DFT results

Task: estimate the DFT (PBEsol) result for IrMgRh6 (Fm-3m) (wavelength: 633, thickness: 10).
Answer: b* color value (+ yellow, − blue) 5, chroma C* 6, solar absorptance of a flat surface 18 %, visible light transmittance of a film 10 nm thick 15 %, width of the energy window where the principal components of Re ε differ in sign 0.00 eV and difference in %R between polarizations (λ = 633 nm) 0 points